{"formula": "Ca2ZnZrS5", "sg": "Cmc21", "xc": "r2SCAN with spin–orbit coupling", "valence-band spin splitting Δv [meV]": 0.00, "spin splitting of the conduction band [meV]": 0.00}
{"formula": "orthorhombic Ba2Au5Ga4", "sg": "Fmmm", "xc": "r2SCAN", "color coordinate L*": 81, "CIELAB a* (+ red, − green)": 3, "CIELAB yellow-blue coordinate b*": 1, "colour coordinate C* (CIELAB)": 3}
{"formula": "rhombohedral SrMg2Ag2Sn2", "sg": "R-3m", "xc": "r2SCAN", "bare conduction-electron plasma energy Ep [eV]": 3.89, "minimum unscreened ħω_p over polarizations [eV]": 3.14, "lowest bulk plasmon energy [eV]": 11.41, "fraction of incident sunlight absorbed by an opaque specimen [%]": 52, "T_lum (film thickness 10 nm) [%]": 22, "width of the photon-energy range with hyperbolic dispersion [eV]": 0.00}
{"formula": "orthorhombic La3Pd4Si4", "sg": "Immm", "xc": "r2SCAN", "C44 [GPa]": 42.7, "C55 [GPa]": 42.3, "C66 [GPa]": 33.4}
{"formula": "anhydrite (CaSO4)", "sg": "Cmcm", "case": "(001)-oriented surface, O termination above CaSO2", "xc": "r2SCAN", "height of occupied surface states above the valence-band maximum (VBM) [eV]": 0.28, "energy of the lowest unoccupied surface state below the CBM [eV]": 0.24, "half the trace of the surface stress tensor (tensile positive) [N/m]": 0.8}
{"formula": "hexagonal Zr3RhAl3Sn2", "sg": "P-62m", "xc": "LDA", "density of states within about 0.2 eV of the Fermi energy [states/eV per atom]": 0.857}
{"formula": "rhombohedral Sr6CaZr(BO3)6", "sg": "R-3", "xc": "r2SCAN", "mean Bader charge on strontium atoms [e]": 1.66, "mean Bader charge on calcium atoms [e]": 1.63, "mean Bader charge on zirconium atoms [e]": 2.70, "mean Bader charge on boron atoms [e]": 2.40, "mean Bader charge on oxygen atoms [e]": -1.59}
{"formula": "CrSe2", "sg": "Pa-3", "xc": "PBEsol+DMFT", "maximum long-time d-shell magnetic moment in the paramagnetic phase [Bohr magnetons]": 3.067, "instantaneous d-shell moment (maximum over sites) [Bohr magnetons]": 3.358}